Q: What does PBE+U give for Mg2MnFe2O5 (P1)?
A: The cell volume V is 103.4 Å³ and the number of atoms in the cell is 10.

Task: estimate the PBE result for Cr2SiO6 (No. 136).
Answer: conventional cell volume (18 atoms) 162.7 Å³

Q: What does r2SCAN+D4 give for BiBrCl2 (No. 62)?
A: The volume of the unit cell is 458.9 Å³, the number of atoms in the cell is 16 and the volume per atom is 28.68 Å³.

Q: What does r2SCAN give for the Ba-La-Ga compound BaLa5Ga3 (No. 1)?
A: The cell volume V is 2425 Å³, the number of formula units Z is 8 and the volume per atom is 33.68 Å³.

Q: What does r2SCAN+rVV10 give for CsClO4 (P21/m)?
A: The unit cell volume (12 atoms) is 221.0 Å³ and the volume per atom is 18.42 Å³.

Q: What does r2SCAN give for LuSiO2N (No. 4)?
A: The cell volume (10 atoms) is 119.3 Å³.

Task: estimate the r2SCAN result for W2GeSn3 (Cm).
Answer: unit-cell volume 221.3 Å³ and number of atoms in the cell 12

Task: estimate the r2SCAN+rVV10 result for Ca2TeI2 (R-3m).
Answer: cell volume (hexagonal axes, Z = 3) 553.5 Å³

Task: estimate the PBEsol result for the hafnium titanium nitride HfTi2N3 (No. 139).
Answer: unit cell volume (12 atoms) 121.4 Å³

Task: estimate the HSE06 result for AlSbO4 (No. 30).
Answer: cell volume 120.2 Å³ and number of formula units Z 2

Task: estimate the r2SCAN result for Sr7Zr(BO3)6 (No. 148).
Answer: cell volume V (hexagonal axes, 96 atoms) 1281 Å³ and volume per atom 13.34 Å³

Q: What does HSE06 give for the Mg-Ta-Ru compound MgTaRu2 (No. 123)?
A: The volume of the conventional unit cell (Z = 1) is 60.80 Å³.

Q: What does r2SCANh give for Ga27As26S (No. 216)?
A: The conventional cell volume is 4916 Å³, the number of formula units Z is 4 and the volume per atom is 22.76 Å³.

Task: estimate the MACE-MPA-0 (machine-learned potential) result for the Mo-Rh-Ni compound Mo3Rh2Ni (No. 187).
Answer: volume of the conventional unit cell (Z = 1) 85.91 Å³

Q: What does MACE-MPA-0 (machine-learned potential) give for TaNb3P4 (R-3m)?
A: The unit cell volume (hexagonal axes) is 362.6 Å³ and the number of formula units Z is 3.

Q: What does revTPSS give for tetragonal Fe2B (I4/mcm)?
A: The cell volume (12 atoms) is 105.0 Å³.

Task: estimate the HSE06 result for Cu2ZnGeSe2S2 (No. 31).
Answer: conventional cell volume 328.2 Å³ and number of formula units Z 2

Q: What does HSEsol give for the lead tin telluride PbSn3Te4 (No. 221)?
A: The cell volume V is 253.8 Å³, the number of formula units Z is 1 and the volume per atom is 31.72 Å³.

Task: estimate the r2SCAN result for the Ta-Ru-Co compound Ta2RuCo5 (No. 65).
Answer: unit-cell volume (Z = 2) 195.1 Å³ and volume per atom 12.19 Å³

Q: What does HSE06 give for the tin cadmium zinc telluride SnCd2Zn3Te6 (No. 156)?
A: The unit cell volume (Z = 1) is 402.3 Å³.

Task: estimate the AM05 result for the Y-Cu-Zn compound Y3CuZn2 (No. 123).
Answer: volume of the conventional unit cell (Z = 1) 127.9 Å³ and volume per atom 21.32 Å³

Task: estimate the HSE06 result for the Zr-Pd compound ZrPd5 (No. 65).
Answer: unit cell volume 188.0 Å³ and number of atoms in the cell 12

Q: What does PBEsol give for LiLa2AuO2Te2 (No. 115)?
A: The unit cell volume is 167.1 Å³ and the number of atoms in the cell is 8.

Q: What does r2SCAN give for Mg2AsI (No. 160)?
A: The cell volume V (hexagonal axes, 12 atoms) is 383.6 Å³ and the volume per atom is 31.96 Å³.

Q: What does AM05 give for Cu4OS (No. 215)?
A: The cell volume V (Z = 1) is 93.62 Å³.

Q: What does PBE give for the Co-Ag-Cu compound Co2AgCu (No. 187)?
A: The cell volume V (4 atoms) is 52.31 Å³.

Q: What does PET-OMat-S (machine-learned potential) give for the Pd-Ag-Cu-Sn compound Pd5Ag2Cu2Sn3 (No. 44)?
A: The cell volume V (Z = 2) is 401.7 Å³.

Q: What does PBE give for columbite TiO2?
A: The volume of the conventional unit cell is 126.1 Å³ and the number of formula units Z is 4.

Task: estimate the PBEsol result for the Hf-Ag-Au compound HfAg2Au (No. 139).
Answer: unit cell volume 140.0 Å³ and number of atoms in the cell 8

Q: What does HSE06 give for SnV3C2Ge2 (Pmm2) (remark: doubtful: the cell isn't fully relaxed)?
A: The volume of the unit cell (Z = 1) is 139.6 Å³.

Task: estimate the HSE06 result for Ag6Pd2Sn3Sb (Pmm2).
Answer: volume of the unit cell (Z = 1) 265.7 Å³

Q: What does PBEsol give for CoPd3Ni8 (C2/m)?
A: The cell volume V is 277.3 Å³, the number of atoms in the cell is 24 and the volume per atom is 11.55 Å³.